Crystal & Symmetry & Method & Remark & Bulk over shear modulus & Longitudinal sound speed [km/s] & Transverse sound speed [km/s] & Mean sound speed [km/s] & Debye temperature [K] & Minimum lattice thermal conductivity [W/(m K)] \\
\hline
Mn2ScYSi2C & Cm & DFT (r2SCAN) & metallic, and in good metals electrons carry most of the heat & 1.51 & 6.43 & 3.82 & 4.23 & 505 & 1.3 \\